- Cu2S (P43212), Zn on Cu's site: HSE transition level above valence band (+1/0) 1.72 eV, transition level below conduction band (+1/0) 0.02 eV